| formula | symmetry | system | method | result |
|---|---|---|---|---|
| ZrHPO<sub>4</sub>F<sub>2</sub> | P-1 | - | r2SCAN+rVV10 | modulus of rigidity (G) 19 GPa; Young modulus 49 GPa |
| SnGeSe<sub>4</sub> | P2<sub>1</sub>/m | - | rev-vdW-DF2 | volume 24.5 Å³/atom |
| Cu<sub>10</sub>HfCa | Pmmm | - | r2SCAN | E<sub>f</sub> -0.07 eV per atom |
| KSc2F7 | Cmmm | interstitial H | DD-RSH-CAM | charge-state transition level (+/-) referenced to the VBM 8.88 eV; charge-state transition level (+/-) under the CBM 4.05 eV |